| formula | space group | system | theory | lowest of the three principal plasma energies [eV] | ratio of the second-largest to the largest principal plasma energy | energy width ΔE of the transparent range above the lowest plasmon resonance [eV] | R at 555 nm [%] | −Re(ε)/Im(ε) at a wavelength of 555 nm | L* value |
|---|---|---|---|---|---|---|---|---|---|
| Sr8MnGe | R3m | wavelength: 555, thickness: 10 | r²SCAN | 0.73 | 1 | 0.00 | 50 | 0.61 | 76 |